{"compound": "GaAlIn3BAs6", "space_group": "Cm, No. 8", "method": "r²SCANh+SOC", "volume of the unit cell (24 atoms) [Å³]": 565.4}
{"compound": "NbAl4", "space_group": "R-3m, No. 166", "method": "PBEsol", "unit-cell volume (hexagonal axes, Z = 3) [Å³]": 250.1}
{"compound": "LaAgSn", "space_group": "P6_3/mmc, No. 194", "method": "r²SCAN", "volume of the unit cell [Å³]": 163.3, "number of atoms in the cell": 6}
{"compound": "BaAg2Al", "space_group": "R-3m", "method": "PBEsol", "cell volume (hexagonal axes) [Å³]": 312.6, "number of atoms in the cell": 12}
{"compound": "TiWGe4", "space_group": "F222, No. 22", "method": "HISS", "unit cell volume (24 atoms) [Å³]": 364.7}
{"compound": "spinel iron chromium sulfide", "space_group": "Fd-3m, No. 227", "method": "vdW-DF-cx", "volume of the unit cell [Å³]": 933.0, "number of formula units Z": 8}
{"compound": "CuAgCdGeTe4", "space_group": "I-4, No. 82", "method": "r²SCAN-L", "cell volume [Å³]": 492.3, "number of atoms in the cell": 16}
{"compound": "CrB-type YGe", "method": "LDA", "volume of the conventional unit cell [Å³]": 171.0, "number of formula units Z": 4, "volume per atom [Å³]": 21.37}
{"compound": "KYTi2O6", "space_group": "Amm2, No. 38", "method": "PBEsol", "volume of the conventional unit cell (Z = 2) [Å³]": 232.5}
{"compound": "V10Fe", "space_group": "C2/m, No. 12", "method": "PBEsol", "cell volume [Å³]": 276.4, "number of formula units Z": 2, "volume per atom [Å³]": 12.56}
{"compound": "ordered CsVTe0.5S0.5Se2", "space_group": "P1, No. 1", "method": "LDA", "conventional cell volume [Å³]": 287.1, "number of atoms in the cell": 10}
{"compound": "ZrNbSiC", "space_group": "P-6m2, No. 187", "method": "LDA", "cell volume V (Z = 2) [Å³]": 114.4}
{"compound": "SrCu2Te2", "space_group": "Fmmm", "method": "PET-OMat-S (machine-learned potential)", "unit cell volume (20 atoms) [Å³]": 491.6}
{"compound": "ordered SnS0.25Se0.25Te0.5", "space_group": "Pm, No. 6", "method": "r²SCAN+rVV10", "unit cell volume [Å³]": 234.0, "number of atoms in the cell": 8}
{"compound": "Mn2FeH6", "space_group": "Fm-3m, No. 225", "method": "r²SCAN", "unit cell volume [Å³]": 245.5, "number of atoms in the cell": 36}
{"compound": "GeZr2O6", "space_group": "I4/mmm, No. 139", "method": "PBEsol", "volume of the unit cell [Å³]": 186.4, "number of formula units Z": 2}